Calculated properties

W3Al (Cmcm) by r²SCAN -> cell volume (16 atoms) 248.8 Å³
antimony selenide (Sb2Se3) (P-3c1) by r2SCAN+D4 -> volume of the conventional unit cell 1991 Å³, number of formula units Z 14
RbPb2Br5 (I4/mcm) by HSE -> cell volume V 1105 Å³, number of formula units Z 4
Sr2Ag4Nb3O10 (Cmmm) by r2SCAN+rVV10 -> unit-cell volume (38 atoms) 542.6 Å³, volume per atom 14.28 Å³
Pb5Se2I6 (C2/m) by rev-vdW-DF2 -> volume of the conventional unit cell 962.0 Å³, number of formula units Z 2
Rb2KTaO8 (I-42m) by GGA-PBEsol -> conventional cell volume (Z = 2) 383.6 Å³
ruthenium dioxide (RuO2) (I41/amd) by GGA-PBEsol -> unit-cell volume 142.1 Å³, number of formula units Z 4
SnTe2 (P-3m1) by r2SCAN+rVV10 -> unit cell volume 96.84 Å³, number of formula units Z 1
SnGe3 (P-4m2) by GGA-PBEsol -> cell volume 102.7 Å³, number of formula units Z 1
CdHgSe2 (R3m) by GGA-PBEsol -> volume of the unit cell (hexagonal axes) 343.0 Å³, number of formula units Z 3
CuAu-I ordered InGaAs2 (P-4m2) by optB88-vdW -> cell volume 107.6 Å³, number of atoms in the cell 4
Na4WMo3O14 (P21) by r2SCAN+rVV10 -> unit cell volume 531.1 Å³, number of formula units Z 2, volume per atom 12.07 Å³
ZrSn2S4Se2 (C2/m) by PET-MAD-S 1.6+D3(BJ) (machine-learned potential) -> cell volume V 431.9 Å³, number of atoms in the cell 18, volume per atom 24.00 Å³
KLiCu2Si4O12 (C2/m) by r2SCAN+U -> unit cell volume 472.4 Å³, number of atoms in the cell 40, volume per atom 11.81 Å³
Ba2ZnN2 (I4/mmm) by HSE -> unit cell volume (Z = 2) 224.9 Å³
CaBiTe3 (C2/m) by vdW-DF3-opt2 -> unit cell volume (20 atoms) 799.7 Å³, volume per atom 39.99 Å³